Calculated properties

We ran DFT-r2SCAN on intermetallic CaNiIn₄ in #63 and found that its states at the Fermi level is 0.33 per eV per atom. We ran DFT (LDA) on LuH2Cl in R-3m (on the lattice of LuH2Br) and found that its calculated band gap is 1.4 eV. When YMoN3 in C2/c is calculated with DFT-HSE06, the calculated least direct gap is 3.20 eV. When manganese iron germanide (MnFeGe₂) in #4 (double counting: fixed, bands: r2scan, kelvin: 600) is calculated with r²SCAN+DMFT at 600 K with a fixed double counting, the resistivity's change with a tenth of the assumed scattering rate is 1 % and the paramagnet's electronic thermal conductivity at 600 K by DMFT is 5.9 W/(m K). We ran HSE06 + spin-orbit coupling on InP/Al₀.₅₆₂₅Ga₀.₄₃₇₅P₀.₁₈₇₅Sb₀.₈₁₂₅ on InP(001) and found that its electron barrier from the first layer into the second is 0.663 eV, its hole barrier from the first layer into the second is -0.864 eV, its calculated first layer's gap is 1.384 eV and its calculated second layer's gap is 1.183 eV. When barium samarium copper oxide (Ba₂SmCu₃O₆) in #123 is calculated with DFT-HSE06 (remark: 4f levels left out), the calculated band gap is 2.3 eV. We ran r²SCAN+rVV10 on TlPbGeTe3 in P21/m and found that its mean Bader basin volume (Tl) is 32.9 Å³, its mean Bader basin volume (Pb) is 27.8 Å³, its mean Bader basin volume (Ge) is 20.4 Å³ and its mean Bader basin volume (Te) is 39.9 Å³. We ran DFT-r2SCAN on intermetallic Y₃Pt₈Ag in #160 and found that its unscreened plasma energy of free electrons is 3.96 eV, its least unscreened plasma energy over polarisations is 3.90 eV, its sunlight absorbed by an opaque piece is 39 %, its daylight through a 10 nm film is 17 %, its width of hyperbolic range is 0.00 eV and its mean interband ε2 from 800 to 2500 nm is 40.